r2SCAN+rVV10 gives hexagonal Mn1 Rb6 S4 (P6$_3$mc) an electron effective mass for density of states calculations of 0.47 m_0, an effective density of states in the conduction band at room temperature of 8.1e+18 per cm³, an energy separation to the next conduction band of the same spin of 0.25 eV, a hole mass of 12 m_0, a valence band DOS mass of 7.5 m_0 and a N$_V$ (300 K) of 5.1e+20 per cm³. r2SCAN+rVV10 predicts that monoclinic CmI$_2$Cl (C2/m) has an electron effective mass for density of states calculations of 21 m_0, an effective density of states in the conduction band at room temperature of 2.4e+21 per cm³, an energy separation to the next conduction band of the same spin of 0.03 eV, a hole mass of 1.4 m_0, an in-plane m$_h$* of 1.8 m_0 and a valence band DOS mass of 1.6 m_0. r²SCAN predicts that triclinic Cr1 Gd6 S14 Si2 (P1) has an electron effective mass for density of states calculations of 5.4 m_0, an effective density of states in the conduction band at room temperature of 3.1e+20 per cm³, an energy separation to the next conduction band of the same spin of 0.01 eV, a hole mass of 39 m_0, a valence band DOS mass of 11 m_0 and a N$_V$ (300 K) of 8.9e+20 per cm³. r²SCAN gives orthorhombic Cs1 O6 Pu1 W1 (Imma) an electron effective mass for density of states calculations of 8.6 m_0, an effective density of states in the conduction band at room temperature of 6.4e+20 per cm³, an energy separation to the next conduction band of the same spin of 0.00 eV, a hole mass of 4.2 m_0, a valence band DOS mass of 5.2 m_0 and a N$_V$ (300 K) of 3e+20 per cm³. r2SCAN+rVV10 gives triclinic C$_{18}$H$_9$F$_4$NO$_2$ (P$\bar{1}$) an electron effective mass for density of states calculations of 13 m_0, an effective density of states in the conduction band at room temperature of 1.2e+21 per cm³, a CB1–CB2 separation of 0.08 eV, a hole mass of 7.5 m_0, a valence band DOS mass of 7.8 m_0 and a N$_V$ (300 K) of 5.5e+20 per cm³. r2SCAN+U predicts that CeU2O7 (C2/m) has an electron effective mass for density of states calculations of 16 m_0, an effective density of states in the conduction band at room temperature of 1.5e+21 per cm³, an energy separation to the next conduction band of the same spin of 0.00 eV, a hole mass of 5.3 m_0, a valence band DOS mass of 6.8 m_0 and a N$_V$ (300 K) of 4.5e+20 per cm³. r²SCAN gives Li2AgScF6 (R3) an electron effective mass for density of states calculations of 0.67 m_0, an effective density of states in the conduction band at room temperature of 1.4e+19 per cm³, a CB1–CB2 separation of 1.11 eV, a hole mass of 16 m_0, a valence band DOS mass of 24 m_0 and a N$_V$ (300 K) of 2.9e+21 per cm³. r²SCAN gives rhombohedral F8 K3 Na3 Zn1 (R$\bar{3}$m) an electron effective mass for density of states calculations of 0.59 m_0, an effective density of states in the conduction band at room temperature of 1.1e+19 per cm³, a CB1–CB2 separation of 2.61 eV, a hole mass of 30 m_0, a valence band DOS mass of 32 m_0 and a N$_V$ (300 K) of 4.6e+21 per cm³. r2SCAN+rVV10 gives monoclinic C$_7$H$_5$Cl$_2$NS (P2$_1$/c) an electron effective mass for density of states calculations of 5.1 m_0, an effective density of states in the conduction band at room temperature of 2.9e+20 per cm³, a CB1–CB2 separation of 0.00 eV, a hole mass of 6.2 m_0, a valence band DOS mass of 7.6 m_0 and a N$_V$ (300 K) of 5.2e+20 per cm³. r2SCAN+U predicts that monoclinic O12 Rb2 Ta1 U3 (C2/m) has an electron effective mass for density of states calculations of 22 m_0, an effective density of states in the conduction band at room temperature of 2.6e+21 per cm³, an energy separation to the next conduction band of the same spin of 0.00 eV, a valence band DOS mass of 21 m_0, a N$_V$ (300 K) of 2.4e+21 per cm³ and a spacing between the uppermost valence band and the next one of like spin of 0.98 eV.